DFT results

Formula  Symmetry  Case  Theory  Energy change on oxygen adsorption using the HSE06 hybrid functional with Grimme's D4 dispersion [eV]
KTa₂Mo₂Si₈N₁₆(100)  Amm2  -  the study of adsorption in HSE06+D4 (starting from r²SCAN's structures)  2.96
AgCuHgSnTe4  I-4  (101) surface  the study of adsorption in HSE06+D4 (starting from r²SCAN+rVV10's structures)  1.56